DFT results

compound, symmetry, system, method, remark, result
TiMoNi₁₄, P4/mmm, -, DFT (r2SCAN), -, energy above hull 37 meV/atom; cohesive energy 4.81 eV/atom; density 9.11 g/cm³
zinkosite (ZnSO₄), -, -, DFT (r2SCAN), -, percent change of axes for 1 percent of volume (a) 0.13; percent change of axes for 1 percent of volume (b) 0.49; percent change of axes for 1 percent of volume (c) 0.38
Sr₂ScPt₄Sn₃, P4̄m2, -, DFT (r2SCAN), -, states at the Fermi level per eV per atom of its element (Sr 4d) 0.43; states at the Fermi level per eV per atom of its element (Sc 3d) 0.71; states at the Fermi level per eV per atom of its element (Pt 5d) 0.27; states at the Fermi level per eV per atom of its element (Sn 5s) 0.038; states at the Fermi level per eV per atom of its element (Sn 5p) 0.53
TiRu6Si5, Cmmm, -, DFT (r2SCAN), -, density 8.71 g/cm³; energy above competing phases 19 meV/atom; cohesive energy 6.23 eV/atom; states at Fermi level 0.10 per eV per atom
Ba₂LaB₁₈, P4/mmm, -, DFT (r2SCAN), -, width of hyperbolic range 0.12 eV; mean interband ε2 from 800 to 2500 nm 5.5
Ge3Sb2Se3Te3, P1, "neutral Te vacancy (next to 6 Sb), 33-atom cell", DFT-PBEsol, "doubtful: the average over energy may be far from the value at the Fermi level itself, and can even change the other way", density of states within about 0.4 eV of the Fermi level 0.225 states/eV per atom
Cs₂TlAlF₆, Fm3̄m, -, DFT (r2SCAN), -, electron density of states mass 6.1 m_e; effective density of conduction states at 300 K 3.8e+20 per cm³; distance to the next conduction band 0.03 eV; hole mass 4.7 m_e; hole density of states mass 15 m_e; effective density of valence states at 300 K 1.5e+21 per cm³
CGe₃Si₆, Imm2, -, GFN1-xTB (tight binding), -, lowest optical phonon at the zone centre (negative if imaginary) 64.99 cm⁻¹